1. Li3Au13 [Im-3m]: isotropic Eliashberg theory in r²SCAN isotropic Eliashberg T_c 0.0 K
2. monoclinic Hf₈C₂O [C2/m]: isotropic Eliashberg theory in r²SCAN isotropic Eliashberg T_c 0.0 K